Computed values

1. CrSc2S4 in C2/m, #12: DFT-HSE06 unit cell volume 284.4 Å³, number of formula units Z 2
2. ordered Ba0.5Sr0.5TiO3 in Pm, #6: rigid-ion Morse (force field) (remark: doubtful) unit cell volume (10 atoms) 124.5 Å³, volume per atom 12.45 Å³
3. Sn2Cu2Sr in C2/m, #12: r2SCAN+SOC unit cell volume (Z = 2) 223.4 Å³, volume per atom 22.34 Å³
4. In3AgLa2 in P3m1, #156: DFT-HSE06 unit cell volume 167.0 Å³, number of formula units Z 1
5. Cd4As2I3 in Pa-3: r2SCAN+rVV10 unit cell volume 2206 Å³, number of atoms in the cell 72
6. WZrYbO6 in P4mm, #99: PET-OMat-S (machine-learned potential) unit cell volume (9 atoms) 127.6 Å³, volume per atom 14.17 Å³
7. GeSSe in C2, #5: DFT-PBEsol unit cell volume (Z = 8) 494.0 Å³, volume per atom 20.58 Å³
8. Ga2TiZr2 in P4/mbm, #127: PET-OMat-S (machine-learned potential) unit cell volume 191.1 Å³, number of formula units Z 2
9. AsP3 in R3, #146: DFT (LDA) unit cell volume (hexagonal axes, 12 atoms) 227.8 Å³
10. α-germanium(II) telluride: SevenNet-0 (machine-learned potential) unit cell volume (hexagonal axes) 170.6 Å³, number of atoms in the cell 6
11. strontium hexaferrite (SrM): LAK unit cell volume 704.0 Å³, number of formula units Z 2, volume per atom 11.00 Å³
12. AlTh2H4 in I4/mcm, #140: DFT-r2SCAN unit cell volume 380.0 Å³, number of formula units Z 4
13. Sn6H12N3OP in R3m, #160: HSE06+D3 unit cell volume (hexagonal axes, Z = 3) 1194 Å³
14. CdZnSr4Ge4O2S12 in P-4, #81: SevenNet-0 (machine-learned potential) unit cell volume 583.4 Å³, number of formula units Z 1
15. IrBiSe in Pbca, #61: r2SCAN+rVV10 unit cell volume 515.8 Å³, number of formula units Z 8
16. dititanium trioxide (Ti2O3) in Fddd, #70: DFT-r2SCAN unit cell volume (Z = 16) 844.0 Å³